First-principles data

When Ag4Pt (space group I4/m, no. 87) is calculated with DFT-r2SCAN, the unit cell volume (Z = 2) is 167.7 Å³ and the volume per atom is 16.77 Å³.

When AuTh (space group Cmcm, no. 63) is calculated with DFT-r2SCAN, the unit cell volume (Z = 4) is 208.6 Å³.

When Al2Ge2Mg (space group P-3m1, no. 164) is calculated with DFT-PBEsol, the unit cell volume (Z = 1) is 97.55 Å³ and the volume per atom is 19.51 Å³.

When Au3Ba2Cs (space group Cmcm, no. 63) is calculated with DFT-r2SCAN, the unit cell volume is 857.5 Å³ and the number of formula units Z is 4.

We ran DFT-PBEsol on cubic perovskite lead metastannate and found that its unit cell volume (Z = 1) is 67.69 Å³.

When CuNaS4SnZn (space group I-4, no. 82) is calculated with PET-MAD-S 1.6 (machine-learned potential), the unit cell volume is 353.6 Å³ and the number of atoms in the cell is 16.

When LiSi3Sr2 (space group Fmmm, no. 69) is calculated with DFT-PBE, the unit cell volume is 1153 Å³ and the number of atoms in the cell is 48.

When H2TaNbSe6 (space group R3) is calculated with PBE+D3(BJ), the unit cell volume (hexagonal axes) is 555.4 Å³ and the number of formula units Z is 3.

When A15 PdV3 is calculated with PET-OMAD-S (machine-learned potential), the unit cell volume (8 atoms) is 107.0 Å³ and the volume per atom is 13.37 Å³.

We ran revPBE0 on double perovskite La2LiO6Ta and found that its unit cell volume (20 atoms) is 264.0 Å³.

When Al2BP3 (space group Imm2, no. 44) is calculated with MACE-MPA-0 (machine-learned potential), the unit cell volume (Z = 2) is 211.5 Å³.

We ran DFT-PBEsol on cubic rubidium selenide and found that its unit cell volume (Z = 4) is 503.6 Å³.

We ran BEEF-vdW on AuBr2K2Rb (space group Imm2, no. 44) and found that its unit cell volume is 502.2 Å³ and its number of atoms in the cell is 12.

We ran DFT-r2SCAN on NTh3Tl (space group Pm-3m, no. 221) and found that its unit cell volume (Z = 1) is 125.6 Å³ and its volume per atom is 25.13 Å³.

When Bi4Se3 (space group R-3m, no. 166) is calculated with rev-vdW-DF2, the unit cell volume (hexagonal axes, 42 atoms) is 1294 Å³.

When ZrPtCuAl (space group F-43m) is calculated with DFT-PBEsol, the unit cell volume is 250.4 Å³ and the number of formula units Z is 4.

When C14H14Cl2N2OZn (space group P-1, no. 2) is calculated with HSE06+D3, the unit cell volume is 736.6 Å³, the number of atoms in the cell is 68 and the volume per atom is 10.83 Å³.

When Hf2TiMoN4 (space group P2/m) is calculated with DFT-r2SCAN, the unit cell volume is 85.92 Å³, the number of formula units Z is 1 and the volume per atom is 10.74 Å³.

We ran DFT-PBE on Cd2STe (space group P3m1, no. 156) and found that its unit cell volume is 124.3 Å³ and its number of formula units Z is 1.

When Ba2CoIn (space group R3m, no. 160) is calculated with vdW-DF-cx, the unit cell volume (hexagonal axes, 12 atoms) is 420.8 Å³.

We ran GFN1-xTB (tight binding) on C5Si4Ta (space group P3m1, no. 156) and found that its unit cell volume (10 atoms) is 117.9 Å³ and its volume per atom is 11.79 Å³.

We ran PET-MAD-S 1.6 (machine-learned potential) on Al2GaSb3 (space group Imm2, no. 44) and found that its unit cell volume (12 atoms) is 352.2 Å³.

We ran PET-MAD-S 1.6 (machine-learned potential) on CaCl2Cs2I2 (space group I4/mmm, no. 139) and found that its unit cell volume is 651.1 Å³ and its number of atoms in the cell is 14.

When As4B3Ga3Sb2 (space group P3m1, no. 156) is calculated with SevenNet-l3i5 (machine-learned potential), the unit cell volume (Z = 1) is 236.9 Å³.

We ran DFT-PBEsol on AuAsZr2O6 (space group P4/mmm) and found that its unit cell volume is 131.3 Å³ and its number of atoms in the cell is 10.

We ran rSCAN on Ag2AuSc (space group I4/mmm, no. 139) and found that its unit cell volume (8 atoms) is 143.5 Å³.

When LaNp2O6 (space group P-1, no. 2) is calculated with r2SCAN+U, the unit cell volume is 248.9 Å³ and the number of atoms in the cell is 18.

We ran DFT (LDA) on Cu3O5Sr2 (space group Immm, no. 71) and found that its unit cell volume is 236.0 Å³, its number of atoms in the cell is 20 and its volume per atom is 11.80 Å³.

We ran r2SCANh on AgO2Pt (space group P2/m, no. 10) and found that its unit cell volume is 107.8 Å³ and its number of atoms in the cell is 8.

When Co4GaY (space group P6/mmm, no. 191) is calculated with DFT-r2SCAN, the unit cell volume is 257.9 Å³ and the number of atoms in the cell is 18.

We ran DFT-r2SCAN on ordered Ti0.25Zr0.75S1.5Se0.5 (space group R-3m, no. 166) and found that its unit cell volume (hexagonal axes, 36 atoms) is 847.4 Å³ and its volume per atom is 23.54 Å³.

When L12 HfIr3 is calculated with rSCAN, the unit cell volume is 61.26 Å³ and the number of formula units Z is 1.